- Cd$_5$OS$_4$ (I$\bar{4}$m2, tetragonal): r2SCAN+rVV10 cell volume V (20 atoms) 456.4 Å³, volume per atom 22.82 Å³
- Ag6Mo10O33 (P-1): PBE0 (remark: it relaxed far from the starting structure) cell volume V 705.1 Å³, number of atoms in the cell 49